{"compound": "FeB-type titanium monosilicide", "space_group": "Pnma", "method": "HSE", "unit cell volume (Z = 4) [Å³]": 116.5}
{"compound": "rutile tungsten dioxide", "method": "GGA-PBEsol", "unit cell volume (Z = 2) [Å³]": 65.55}
{"compound": "BaCaSn", "space_group": "Pnma", "method": "HSE", "unit cell volume (Z = 4) [Å³]": 460.0}
{"compound": "soda ash", "space_group": "C2/m", "method": "revPBE+D3(BJ)", "unit cell volume [Å³]": 274.8, "number of formula units Z": 4}
{"compound": "HgSO4", "space_group": "Pmn21", "method": "HSE", "unit cell volume [Å³]": 157.9, "number of atoms in the cell": 12}
{"compound": "LiTaO3", "space_group": "Cmcm", "method": "MACE-MPA-0 (machine-learned potential)", "unit cell volume [Å³]": 295.6, "number of atoms in the cell": 20}
{"compound": "bromine nitrate", "space_group": "P212121", "method": "r²SCAN+D4", "unit cell volume (Z = 4) [Å³]": 317.0}
{"compound": "Zn3WO6", "space_group": "Pa-3", "method": "r²SCAN", "unit cell volume [Å³]": 965.6, "number of formula units Z": 8}
{"compound": "RbAlBiH", "space_group": "R3m", "method": "PET-MAD-S 1.6+D3(BJ) (machine-learned potential)", "unit cell volume (hexagonal axes) [Å³]": 340.6, "number of formula units Z": 3}
{"compound": "NaLiBa2Nb4O12", "space_group": "I4/mmm", "method": "r²SCAN", "unit cell volume [Å³]": 520.1, "number of atoms in the cell": 40}
{"compound": "thorium disilicide", "space_group": "P6/mmm", "method": "GAM", "unit cell volume (Z = 1) [Å³]": 55.53}
{"compound": "LiRhNiGa", "space_group": "F-43m", "method": "DFT-LDA", "unit cell volume (16 atoms) [Å³]": 184.4, "volume per atom [Å³]": 11.53}
{"compound": "cubic perovskite cesium cadmium fluoride", "method": "GGA-PBE", "unit cell volume [Å³]": 94.76, "number of formula units Z": 1, "volume per atom [Å³]": 18.95}
{"compound": "Mg3Be2Te5", "space_group": "P21", "method": "r²SCAN+rVV10", "unit cell volume (Z = 2) [Å³]": 571.6}
{"compound": "Cd2ZnTe3", "space_group": "Cc", "method": "r²SCAN", "unit cell volume (24 atoms) [Å³]": 788.4, "volume per atom [Å³]": 32.85}
{"compound": "La4Ru4Si3Ge", "space_group": "I4mm", "method": "HSE", "unit cell volume [Å³]": 521.3, "number of formula units Z": 2}